r²SCAN run on Li-Sr-Co-Al compound Li₇SrCo₁₀Al₁₂ in Amm2, No. 38 finished: unit cell volume = 897.6 Å³, number of atoms in the cell = 60
HSE06 run on LuSc₃S₄F₄ in I4mm, No. 107 finished: volume of the unit cell = 339.5 Å³, number of atoms in the cell = 24
r²SCAN run on Sc₃Mn₃Al₇Si₅ (scandium manganese aluminum silicide) in P6₃/mmc, No. 194 finished: volume of the unit cell (36 atoms) = 528.5 Å³
HSE06 run on ordered In₀.₂₅Ga₁.₇₅O₃ in P1̄, No. 2 finished: unit-cell volume (40 atoms) = 438.0 Å³
LDA run on α-Ti finished: cell volume V = 32.25 Å³, number of atoms in the cell = 2, volume per atom = 16.13 Å³
MACE-MPA-0+D3(BJ) (machine-learned potential) run on Si2N2O in Imm2 finished: unit-cell volume (10 atoms) = 122.8 Å³
GAM run on NbCo4Mo5 in P4/mmm finished: volume of the unit cell (10 atoms) = 142.6 Å³
TM run on Au-Cd compound AuCd in P4/mmm, No. 123 finished: conventional cell volume (2 atoms) = 36.68 Å³
LDA run on Hg₃ZnSe₄ (mercury zinc selenide) in R3m, No. 160 finished: unit-cell volume (hexagonal axes) = 636.0 Å³, number of formula units Z = 3, volume per atom = 26.50 Å³
PBE run on chalcopyrite LiGaTe₂ in I4̄2d, No. 122 finished: conventional cell volume = 492.3 Å³, number of atoms in the cell = 16
PBEsol run on Hf₃SnO₈ (hafnium tin oxide) in Amm2, No. 38 finished: unit-cell volume (24 atoms) = 263.6 Å³
r2SCAN+rVV10 run on AuIn2SnP3 in P3m1 finished: conventional cell volume = 186.2 Å³, number of atoms in the cell = 7, volume per atom = 26.60 Å³
LDA run on Hf-In compound Hf₃In₂ in R3̄m, No. 166 finished: unit cell volume (hexagonal axes) = 306.5 Å³, number of atoms in the cell = 15
PBE+D3(BJ) run on Li₂H₂PCl in Pm, No. 6 finished: volume of the unit cell (Z = 1) = 80.46 Å³
r²SCAN run on ZrCu₂Si₂ (zirconium copper silicide) in I4/mmm, No. 139 finished: unit cell volume (Z = 2) = 142.5 Å³
PBE run on AlB₃N₄ in P4̄m2, No. 115 finished: unit cell volume (8 atoms) = 56.13 Å³
r²SCAN run on GaVO₄ (gallium vanadium oxide) in Cmcm, No. 63 finished: volume of the conventional unit cell (24 atoms) = 274.9 Å³
PBEsol run on TiS (titanium sulfide) in P6̄m2, No. 187 finished: cell volume (2 atoms) = 28.60 Å³
r2SCAN+rVV10 run on CaBiI in P21/m finished: unit cell volume = 194.8 Å³, number of atoms in the cell = 6
r2SCAN+rVV10 run on Ru3S5F2 in Pca21 finished: volume of the unit cell = 1170 Å³, number of formula units Z = 8, volume per atom = 14.62 Å³
PBE run on Fe2Ti3Ta2O13 in Pm finished: cell volume V (Z = 1) = 244.8 Å³
r²SCAN run on CsRbK2Ca4P4 in I4mm finished: volume of the unit cell = 787.0 Å³, number of formula units Z = 2, volume per atom = 32.79 Å³
SevenNet-0 (machine-learned potential) run on Sr₂PbSnO₆ (strontium lead tin oxide) in P4/mmm, No. 123 finished: volume of the conventional unit cell (10 atoms) = 148.2 Å³, volume per atom = 14.82 Å³
PET-MAD-S 1.6 (machine-learned potential) run on Ge₄InBi₃Te₁₀ in Pm, No. 6 finished: unit cell volume = 592.1 Å³, number of atoms in the cell = 18, volume per atom = 32.89 Å³
r2SCAN+rVV10 run on HoNb₄Se₈ (holmium niobium selenide) in P6₃/mmc, No. 194 finished: cell volume V = 591.2 Å³, number of formula units Z = 2
r²SCAN run on Cs₃Ag₂PdF₉ (cesium silver palladium fluoride) in P3̄m1, No. 164 finished: unit-cell volume (15 atoms) = 261.8 Å³
PBEsol run on HfSiGe₂ in P4̄m2, No. 115 (remark: doubtful: two programs disagree under PBEsol) finished: unit cell volume (4 atoms) = 96.88 Å³, volume per atom = 24.22 Å³
r2SCAN-L run on BaSrF₂ (barium strontium fluoride) in R3̄m, No. 166 finished: unit cell volume (hexagonal axes) = 337.1 Å³, number of formula units Z = 3
PET-OMat-S (machine-learned potential) run on Ru-Ni-Pt-Al compound Ru₂Ni₃PtAl₆ in P4/mmm, No. 123 finished: unit cell volume = 156.6 Å³, number of atoms in the cell = 12
r²SCAN run on ZrNb₃Fe₄P₄ (zirconium niobium iron phosphide) in Pm, No. 6 finished: unit cell volume = 154.4 Å³, number of atoms in the cell = 12, volume per atom = 12.87 Å³
r²SCAN run on Mo₂GeCAs in R3m, No. 160 finished: volume of the conventional unit cell (hexagonal axes) = 236.2 Å³, number of atoms in the cell = 15
SCAN run on Ti-W-Al compound Ti₂WAl in P4/mmm, No. 123 finished: unit-cell volume = 63.50 Å³, number of atoms in the cell = 4, volume per atom = 15.88 Å³